Formula  Symmetry  Case  Functional  Remark  Result
MgRuSi  Pnma  -  r2SCAN  metallic, and in good metals electrons carry most of the heat  B/G 2.29; compressional wave velocity 6.43 km s⁻¹; shear wave velocity 3.38 km s⁻¹; average acoustic velocity 3.78 km s⁻¹; Θ_D 453 K; theoretical minimum κ_L 1.2 W/(m K)
C₁₀H₈Br₂F₂Sb₂Ni  P1̄, triclinic  -  PBEsol+DMFT  -  calculated electronic band gap 0.00 eV
PdIn₃Sn  C2/m, monoclinic  -  r2SCAN  -  calculated fundamental gap including spin–orbit effects 0.00 eV
C₁₀H₁₆Cl₄Se  C2/c, monoclinic  -  r²SCAN+rVV10  -  calculated electronic band gap 3.86 eV
BaFePu2N4  Cmcm  -  r2SCAN  -  calculated electronic band gap 0.00 eV
BaCo(PO₄)₂  R3̄, rhombohedral  at T = 300 K  r²SCAN+U  -  v_median of heat carriers along the axis of smallest κ 2.2 km s⁻¹; median lifetime of heat-carrying phonons along the direction of lowest thermal conductivity 18 ps
BaMoSbO₆  P312, trigonal  -  HSE06  -  wavenumber of the lowest-lying optical phonon at the Brillouin zone centre (negative if imaginary) 78.99 cm^-1
Pd₈Ga₂Ge  Immm, orthorhombic  -  r2SCAN  -  average imaginary part of the interband relative permittivity (800–2500 nm) 39
Zr₃Ru  P4/mmm, tetragonal  -  r2SCAN  -  film strain on (001) diamond for the best lattice match with symmetry preserved 8.5 %; smallest supercell area lattice-matched to diamond(001) within 2% 108 Å²; epitaxial strain on diamond (001) (best simple symmetry-preserving lattice match) 8.5 %; misfit strain for the best simple match to diamond(001) 8.5 %
full-Heusler LiPd₂Si  -  -  r2SCAN  -  density ρ 7.99 g/cc; energy relative to competing phases -28 meV/atom; E_coh 4.29 eV atom⁻¹; DOS at the Fermi level 0.38 per eV per atom
Sr₂PdSn₆  P3̄m1, trigonal  -  r2SCAN  -  density ρ 6.80 g/cc; energy relative to competing phases 46 meV/atom; E_coh 3.51 eV atom⁻¹; DOS at the Fermi level 0.37 per eV per atom
CsCl-type TiOs  -  -  r2SCAN  -  formation energy -0.81 eV atom⁻¹
AuAsO4  C2/c  Ce on Au's site, in equilibrium with the phases into which the crystal would decompose  r²SCAN with HSE06 band edges  further charges may be stable  formation energy in the +1 charge state with the Fermi level at the valence band maximum -0.74 eV; formation energy in the 0 charge state with the Fermi level at the valence band maximum 1.53 eV; formation energy in the -1 charge state with the Fermi level at the valence band maximum 4.83 eV; formation energy in the -2 charge state with the Fermi level at the valence band maximum 8.05 eV
HfZn₁₂  I4/mmm, tetragonal  -  r2SCAN  -  principal EFG component V_zz at the Hf site -1.16 ×10²¹ V/m²; asymmetry parameter η of the Hf EFG tensor 0.00; absolute value of the nuclear quadrupole coupling constant of hafnium 94.2 MHz; highest nuclear quadrupole resonance frequency of hafnium 20.2 MHz
YSeO₃F(001) surface  P2₁/c, monoclinic  film 10.6 angstroms in thickness  HSE06  -  calculated electronic band gap 5.44 eV
Ta₃Nb₆Pt  P2₁/m, monoclinic  -  r2SCAN  -  average net Bader charge per Ta atom -0.05 e; average net Bader charge per Nb atom 0.32 e; average net Bader charge per Pt atom -1.75 e